1. amorphous SiO2/largely crystalline HfO2 with an oxide layer of 75% Sc and 25% Nb: r2SCAN (remark: a learned potential made the glass) threshold voltage shift -0.209 V, increase in total thickness (Δd) 2.429 Å, relative energy per cation (crystalline oxide = 0) 0.171 eV
2. amorphous SiO2/largely crystalline HfO2 with an oxide layer of 50% Ba and 50% Li: r2SCAN (remark: a learned potential made the glass) threshold voltage shift -1.158 V, increase in total thickness (Δd) 1.985 Å, relative energy per cation (crystalline oxide = 0) -1.179 eV
3. InO_x-layered amorphous SiO2/largely crystalline HfO2 stack at a cation areal density of 10.9×10¹⁴ cm⁻²: r2SCAN (remark: a learned potential made the glass; this method failed its lab check) threshold voltage shift -0.212 V, increase in total thickness (Δd) 3.571 Å, relative energy per cation (crystalline oxide = 0) 0.315 eV